According to r2SCAN, Fe3Si (space group Pm-3m) has a magnetization M of 1.9 μ_B/atom. Experiment gives Fe3Si (D0_3, Fm-3m) a saturation moment per atom of 1.15 μB (polycrystal, 300 K, MPMS magnetometry). At the PBE level, SnSO4 (space group C2221) shows a magnetization M of 0.0 μ_B/atom. According to r²SCAN+U, Li2CoCrO4 (space group P3m1) has a magnetization M of 0.0 μ_B/atom. According to HSE06, Al4TiO8 (space group C2/m) has a magnetization M of 0.0 μ_B/atom. According to r2SCAN, RaBa2Sb2 (space group P-3m1) has a magnetization M of 0.0 μ_B/atom. According to r2SCAN, In3AsSe3 (space group R3m) has a magnetization M of 0.0 μ_B/atom. According to r²SCAN+D4, PtHfSe2S2 (space group R-3m) has a magnetization M of 0.0 μ_B/atom. According to r2SCAN, Mg2ThN2 (space group P-3m1) has a magnetization M of 0.0 μ_B/atom.